Calculated properties

SOGGA11 run on MnPt7 in I4/mmm finished: total spin moment = 0.00 μB per formula unit
HSEsol run on LaHTe in P63/mmc, no. 194 finished: total magnetization per formula unit = 0.00 μB